With HSE06, we obtain for Sn substituting for Al in CuHg2AlTe4 (Pmn21) (1 in 4) (remark: doubtful: it includes the strain energy of another functional's geometry) a substitution energy of 1.8 eV.
Calculations on Sr₄AuGa₃ (Pmm2) with r2SCAN yield a colour CIELAB (L*) of 72, a colour CIELAB (a*) of 5, a colour CIELAB (b*) of 0.00 and a colour CIELAB (C*) of 5.
With r2SCAN, we obtain for chalcopyrite CuBSe₂ a quadrupole coupling size (B) of 0.039 MHz, a highest NQR line (B) of 0.020 MHz, a field gradient Vzz (Se) of -25.3 ×10²¹ V/m² and a field gradient's asymmetry (Se) of 0.86.
With HSE06, we obtain for CsPbInCl₆ (P312) a calculated least direct gap of 4.77 eV, a calculated band gap with spin-orbit coupling of 4.50 eV and a calculated least direct gap with spin-orbit coupling of 4.64 eV.
Calculations on Cs₃BiV₂O₈ (P3̄m1) with r2SCAN yield an energy above hull of 0.0 meV/atom, a cohesive energy of 4.90 eV/atom, a density of 5.06 g/cm³ and a formation energy with spin-orbit coupling of -2.265 eV/atom.
Calculations on V₂PtC (P6₃/mmc) with r2SCAN yield a field gradient Vzz (V) of 0.54 ×10²¹ V/m², a field gradient's asymmetry (V) of 0.00, a quadrupole coupling size (V) of 0.676 MHz, a highest NQR line (V) of 0.145 MHz, a field gradient Vzz (C) of 0.07 ×10²¹ V/m² and a field gradient's asymmetry (C) of 0.00.
With r²SCAN+rVV10, we obtain for Ba3Y3MgSe8 (R-3m) a resistivity times mean free path along worst axis of 50.1 ×10⁻¹⁶ Ω m².
Calculations on valence-band holes in silver metagermanate (Cmc2₁) with r²SCAN+SOC (remark: The undoped crystal's own electrons and holes change the coefficient by 10 μV/K or more up to 10¹⁸ per cm³ at 300 K, up to 10²⁰ at 600 K and up to 10²⁰ at 900 K, and the second set's often at heavier doping and lower temperature too. Those values, of which some even have their sign reversed, hang on the gap, and on giving electrons and holes the same relaxation time. r2SCAN usually makes a gap too narrow. HSE06 gives these bands a gap of 1.18 eV) yield a highest power factor over relaxation time (300 K) of 9.4 ×10¹⁰ W/(m K² s), a highest power factor over relaxation time (600 K) of 25 ×10¹⁰ W/(m K² s) and a highest power factor over relaxation time (900 K) of 31 ×10¹⁰ W/(m K² s).
Calculations on Y₃CuSnS₇(101̄0) (P6₃) (terminated by half a layer of Cu over S) with r2SCAN yield an outer atoms move out from slab middle (Cu) of -0.80 Å.
With r²SCAN+rVV10, we obtain for La₆PtSe₂S₃ (C2/m) a nearest neighbours (La–S) of 2.91 Å, a nearest neighbours (La–Pt) of 2.92 Å and a nearest neighbours (La–Se) of 3.02 Å.
Calculations on the (010) surface of C12H8Ag2FeN8 (C2/c) (ending in half a plane of H over 2 C, 2 N, half a plane of H and 2 C, from the bulk band edges) with HSE06 yield a surface electron affinity of 2.7 eV.
With HSE06, we obtain for ScV₃O₉ (C2/c) a bulk modulus in HSE06 of 39 GPa, a shear modulus in HSE06 of 26 GPa and a Young's modulus in HSE06 of 65 GPa.
With r²SCAN+U, we obtain for LaMn2O5 (Pbam) (at 600 K) a cubic forces at classical thermal displacements percent of harmonic of 20, a four phonon percent of heat carrying phonons scattering of 5 and a tunnelling percent of conductivity of 10.
With PBEsol, we obtain for Co3Rh5 (P4/mmm) a density of states within about 0.2 eV of the Fermi level of 1.523 states/eV per atom, a spin polarisation near the Fermi level of 1.19 %, a largest spin moment on one atom of 1.384 μB, a magnetocrystalline anisotropy (positive for an easy axis) of -0.055 meV/atom, a magnetocrystalline anisotropy per volume (positive for an easy axis) of -0.716 MJ/m³ and an orbital moment of the most magnetic element of 0.067 μB.
With r2SCAN, we obtain for lukkulaisvaaraite (Ag₂Pd₁₄Te₉) a plasma frequency of 2.26 eV, a rms Fermi velocity of 3.29 ×10⁵ m/s, a resistivity times mean free path of 33.8 ×10⁻¹⁶ Ω m², a lowest plasma frequency of 1.92 eV, a highest plasma frequency of 2.41 eV and a resistivity times mean free path along best axis of 30.0 ×10⁻¹⁶ Ω m².
With r²SCAN+U, we obtain for BiNi₂SnO₆ (R3) a mean Bader basin volume (Bi) of 15.4 Å³, a mean Bader basin volume (Ni) of 8.9 Å³, a mean Bader basin volume (Sn) of 10.6 Å³ and a mean Bader basin volume (O) of 12.2 Å³.
Calculations on Hg₂GeS₄ (I4̄2m) with HSE06 yield a calculated least direct gap of 2.08 eV, a calculated band gap with spin-orbit coupling of 2.06 eV and a calculated least direct gap with spin-orbit coupling of 2.06 eV.
With r²SCAN+rVV10 with HSE06 band edges, we obtain for the Hᵢ defect in orthorhombic silicon(IV) sulfide (Ibam) a transition level above valence band (+1/-1) of 2.21 eV and a transition level below conduction band (+1/-1) of 1.64 eV.
Calculations on Nb₄V₂CN₅ (P3m1) with r2SCAN yield a resistivity at 300 K of 29 μΩ cm.
With r2SCAN, we obtain for CaHgGe (P6₃mc) a states at the Fermi level of 0.036 per eV per atom.
Calculations on ordered Mg₀.₅Cd₀.₅S₀.₂₅Se₀.₇₅ (P3m1) with HISS yield a lowest optical phonon at the zone centre (negative if imaginary) of 34.59 cm⁻¹.
Calculations on Zr₃GeO (Cmcm) with r2SCAN yield a unscreened plasma energy of free electrons of 3.01 eV, a least unscreened plasma energy over polarisations of 2.03 eV, a lowest plasmon of 17.28 eV, a sunlight absorbed by an opaque piece of 45 %, a daylight through a 10 nm film of 24 % and a width of hyperbolic range of 0.00 eV.
With rVV10, we obtain for an isolated sheet of IrCo₃Te₈ (C2/m) (2-layer) a cleavage energy of 0.8 J/m².
Experiment gives SrFe12O19 (P63/mmc) a saturation magnetisation of 0.478 T (magnetoplumbite (M-type), 298 K). With r²SCAN+SOC, we obtain for strontium hexaferrite (SrM) a spin magnetisation of 0.67 T.